Computed values

SevenNet-0 (machine-learned potential) run on MgZnSn₂As₄ [Aem2] finished: G_H = 15.52 GPa, Young's modulus (Voigt–Reuss–Hill average) = 41.90 GPa, highest Γ-point phonon frequency of the simulation cell = 271.3 cm-1, energy relative to the ordered I4̄ structure = 20.67 meV atom⁻¹, Hill-averaged Poisson ratio = 0.350, polycrystalline longitudinal elastic wave velocity v_l = 3.780 km s⁻¹
GGA-PBEsol run on Mg₂GePbP₄ [I4̄] finished: G_H = 25.82 GPa, Young's modulus (Voigt–Reuss–Hill average) = 67.84 GPa, C11 = 85.32 GPa, C12 = 48.26 GPa, C13 = 50.57 GPa, C33 = 77.43 GPa
PET-MAD-S 1.6 (machine-learned potential) run on NbC [F-43m] finished: G_H = 66.95 GPa, Young's modulus (Voigt–Reuss–Hill average) = 180.8 GPa, energy difference ΔE vs. the rock salt (B1) structure = 546.9 meV atom⁻¹, Hill-averaged Poisson ratio = 0.350, polycrystalline longitudinal elastic wave velocity v_l = 6.866 km s⁻¹, transverse acoustic velocity v_T in polycrystalline form = 3.294 km s⁻¹; vs lab value: NbC (B1, Fm-3m): shear modulus 188 GPa (300 K); NbC (Fm-3m): Young's modulus 580 GPa; NbC (fcc, Fm-3m): Poisson's ratio 0.21
PET-OMat-S (machine-learned potential) run on Pb₆SSe₅ [C2/m] finished: G_H = 22.93 GPa, Young's modulus (Voigt–Reuss–Hill average) = 58.77 GPa, Hill-averaged Poisson ratio = 0.282, polycrystalline longitudinal elastic wave velocity v_l = 3.104 km s⁻¹, transverse acoustic velocity v_T in polycrystalline form = 1.712 km s⁻¹, θ_D^el = 183.7 K
GGA-PBEsol run on In₆NP₄As [P3m1] finished: G_H = 29.04 GPa, Young's modulus (Voigt–Reuss–Hill average) = 76.34 GPa, C11 = 109.7 GPa, C12 = 49.00 GPa, C13 = 42.24 GPa, C33 = 131.7 GPa
GGA-PBEsol run on RbAgHgS₂ [I4̄m2] finished: G_H = 11.41 GPa, Young's modulus (Voigt–Reuss–Hill average) = 30.50 GPa, C11 = 70.13 GPa, C12 = 15.86 GPa, C13 = 18.19 GPa
PET-OMat-S (machine-learned potential) run on Ba₂Pt₆Si [C2/m] finished: G_H = 35.51 GPa, Young's modulus (Voigt–Reuss–Hill average) = 95.92 GPa, Hill-averaged Poisson ratio = 0.350, polycrystalline longitudinal elastic wave velocity v_l = 3.398 km s⁻¹, transverse acoustic velocity v_T in polycrystalline form = 1.630 km s⁻¹, θ_D^el = 199.9 K
PET-OMat-S (machine-learned potential) run on RbKAgP [Ama2] finished: G_H = 7.68 GPa, Young's modulus (Voigt–Reuss–Hill average) = 20.39 GPa, Hill-averaged Poisson ratio = 0.328, polycrystalline longitudinal elastic wave velocity v_l = 2.915 km s⁻¹, transverse acoustic velocity v_T in polycrystalline form = 1.476 km s⁻¹, θ_D^el = 156.8 K